DFT results

r2SCAN+rVV10 with HSE06 band edges predicts that hafnium diselenide (0001) on top of yttrium platinum antimonide (110) has a valence band offset (film relative to the substrate) of -1.00 eV and a conduction band offset (film relative to the substrate) of -0.65 eV.
r2SCAN+rVV10 with HSE06 band edges predicts that sodium iodide (110) on top of InGaSb2(112) [zincblende (110)], coincidence cell 3 has a valence band offset (film relative to the substrate) of -2.37 eV and a conduction band offset (film relative to the substrate) of 1.99 eV.
r2SCAN+rVV10 with HSE06 band edges gives Imm2 SrSi6N8(100) on Cmcm SnSe(010) a valence band offset (film relative to the substrate) of -2.67 eV and a conduction band offset (film relative to the substrate) of 1.29 eV.
r2SCAN+rVV10 with HSE06 band edges predicts that barium peroxide (001) on top of Ag2BaS2(0001), coincidence cell 3 has a valence band offset (film relative to the substrate) of -0.611 eV and a conduction band offset (film relative to the substrate) of 1.26 eV.
r2SCAN+rVV10 with HSE06 band edges gives sodium selenide (110) on top of HgCdTe2(100) [zincblende (110)] a valence band offset (film relative to the substrate) of -1.38 eV and a conduction band offset (film relative to the substrate) of 1.13 eV.
r2SCAN+rVV10 with HSE06 band edges gives P63/mmc MoS2(0001) on P63/mmc MoSe2(0001), fit 2 a valence band offset (film relative to the substrate) of -0.433 eV and a conduction band offset (film relative to the substrate) of -0.388 eV.
r2SCAN+rVV10 with HSE06 band edges gives copper indium diselenide (110) on top of indium phosphide (110) a valence band offset (film relative to the substrate) of 0.23 eV.
r2SCAN+rVV10 with HSE06 band edges gives barium hydride (011) on top of cubic lanthanum oxide (110) a valence band offset (film relative to the substrate) of 0.81 eV.
r2SCAN+rVV10 with HSE06 band edges predicts that lithium niobite (0001) on top of aluminum carbide (0001) has a valence band offset (film relative to the substrate) of 2.02 eV and a conduction band offset (film relative to the substrate) of 2.23 eV.
r2SCAN+rVV10 with HSE06 band edges gives Fm-3m AgCl(110) on P42/mnm FeF2(110) a valence band offset (film relative to the substrate) of -0.69 eV and a conduction band offset (film relative to the substrate) of -2.04 eV.
r2SCAN+rVV10 with HSE06 band edges gives tetragonal germanium dioxide (101) on top of Mg4Ta2O9(0001) a valence band offset (film relative to the substrate) of -2.21 eV and a conduction band offset (film relative to the substrate) of -4.35 eV.
r2SCAN+rVV10 with HSE06 band edges predicts that KYS2(0001) on top of tantalum(V) nitride (001) has a valence band offset (film relative to the substrate) of -0.0771 eV and a conduction band offset (film relative to the substrate) of 0.939 eV.
r2SCAN+rVV10 with HSE06 band edges predicts that LSO(10-1) on top of tin dioxide (110) has a valence band offset (film relative to the substrate) of -0.0640 eV and a conduction band offset (film relative to the substrate) of 3.60 eV.
r2SCAN+rVV10 with HSE06 band edges gives MgTe2O5(110) on top of iron diarsenide (010) a valence band offset (film relative to the substrate) of -0.43 eV and a conduction band offset (film relative to the substrate) of 1.51 eV.
r2SCAN+rVV10 with HSE06 band edges gives cubic boron nitride (110) on top of boron phosphide (110) a valence band offset (film relative to the substrate) of -2.19 eV and a conduction band offset (film relative to the substrate) of 1.65 eV.
r2SCAN+rVV10 with HSE06 band edges predicts that Fm-3m SrS(100) on P63/mmc MoSe2(0001) has a valence band offset (film relative to the substrate) of 0.227 eV and a conduction band offset (film relative to the substrate) of 2.24 eV.
r2SCAN+rVV10 with HSE06 band edges gives Bi2TeO6(010) on top of copper tungsten sulfide (001) a valence band offset (film relative to the substrate) of -1.11 eV and a conduction band offset (film relative to the substrate) of -0.444 eV.
r2SCAN+rVV10 with HSE06 band edges gives MgAs4(101) on top of strontium titanate (100) a valence band offset (film relative to the substrate) of 2.71 eV and a conduction band offset (film relative to the substrate) of 0.776 eV.
r2SCAN+rVV10 with HSE06 band edges gives Sb2Te2Se(0001) on top of praseodymium nitride (100) (remark: 4f levels left out) a valence band offset (film relative to the substrate) of -0.198 eV and a conduction band offset (film relative to the substrate) of -0.409 eV.
r2SCAN+rVV10 with HSE06 band edges gives monoclinic zirconia(11-1) on top of Ag2BaGeS4(001) a valence band offset (film relative to the substrate) of -2.42 eV and a conduction band offset (film relative to the substrate) of 1.16 eV.
r2SCAN+rVV10 with HSE06 band edges predicts that InGaO3(0001) on top of ScAlN2(100) [wurtzite (11-20)] has a valence band offset (film relative to the substrate) of -1.55 eV and a conduction band offset (film relative to the substrate) of -2.47 eV.
r2SCAN+rVV10 predicts that copper(I) bromide (110) on top of AlGaAs2(100) [zincblende (110)] (remark: not checked against measurements) has a valence band offset (film relative to the substrate) of 0.08 eV and a conduction band offset (film relative to the substrate) of -0.43 eV.
r2SCAN+rVV10 with HSE06 band edges predicts that lithium fluoride (100) on top of LiC(101) has a valence band offset (film relative to the substrate) of -3.21 eV and a conduction band offset (film relative to the substrate) of 4.00 eV.
r2SCAN+rVV10 with HSE06 band edges gives calcium zirconate (001) on top of indium antimonide (110) a valence band offset (film relative to the substrate) of -3.51 eV and a conduction band offset (film relative to the substrate) of 2.04 eV.
r2SCAN+rVV10 with dielectric-dependent hybrid r2SCAN band edges gives AlGaAs2(100) [zincblende (110)] on top of zinc germanium arsenide (110) (remark: not checked against measurements) a valence band offset (film relative to the substrate) of -0.42 eV and a conduction band offset (film relative to the substrate) of 0.46 eV.
r2SCAN+rVV10 with HSE06 band edges predicts that magnesium telluride (10-10) on top of hexagonal cadmium sulfide (11-20) has a valence band offset (film relative to the substrate) of 0.579 eV and a conduction band offset (film relative to the substrate) of 1.50 eV.
r2SCAN+rVV10 with HSE06 band edges predicts that P4/nmm SmSF(001) on Fm-3m K2S(111) (remark: 4f levels left out) has a valence band offset (film relative to the substrate) of -1.73 eV and a conduction band offset (film relative to the substrate) of -3.04 eV.
r2SCAN+rVV10 with HSE06 band edges predicts that sodium chloride (100) on top of thallium iodide (111) has a valence band offset (film relative to the substrate) of -2.03 eV and a conduction band offset (film relative to the substrate) of 2.41 eV.
r2SCAN+rVV10 with HSE06 band edges predicts that tungsten disulfide (0001) on top of thorium oxysulfide (001) has a valence band offset (film relative to the substrate) of 1.34 eV and a conduction band offset (film relative to the substrate) of 0.994 eV.
r2SCAN+rVV10 with HSE06 band edges gives F-43m BeS(110) on Immm K2PtS2(011) a valence band offset (film relative to the substrate) of -2.75 eV and a conduction band offset (film relative to the substrate) of -1.08 eV.
r2SCAN+rVV10 with HSE06 band edges gives cadmium germanium arsenide (100) on top of cadmium tin phosphide (100), coincidence cell 3 (remark: not checked against measurements) a valence band offset (film relative to the substrate) of 0.44 eV and a conduction band offset (film relative to the substrate) of -0.30 eV.
r2SCAN+rVV10 with HSE06 band edges predicts that osmium diphosphide (101) on top of iron diphosphide (101) has a valence band offset (film relative to the substrate) of 0.459 eV and a conduction band offset (film relative to the substrate) of 0.221 eV.